First-principles data

* Cs6Te2S in P-3m1: DFT (PBE) conventional cell volume 502.7 Å³, number of formula units Z 1, volume per atom 55.85 Å³
* orthorhombic MgRuP in Pnma: r2SCAN meta-GGA unit cell volume (Z = 4) 175.1 Å³
* hexagonal BaMo3N6 in P6322: r2SCAN meta-GGA cell volume V (Z = 2) 296.8 Å³
* Ra2BN2H in Cmcm: r2SCANh unit cell volume (24 atoms) 505.9 Å³
* monoclinic EuAlO2Br in C2/m: PBE+U unit-cell volume (20 atoms) 376.4 Å³, volume per atom 18.82 Å³
* CaMg14TiO16 in Pmmm: r2SCAN+U unit cell volume (32 atoms) 312.3 Å³
* A15 Fe: MACE-MPA-0 (machine-learned potential) cell volume V 93.17 Å³, number of atoms in the cell 8
* rhombohedral Sb2S2Se in R-3m: PET-OMat-S+D3(BJ) (machine-learned potential) unit cell volume (hexagonal axes, Z = 3) 372.1 Å³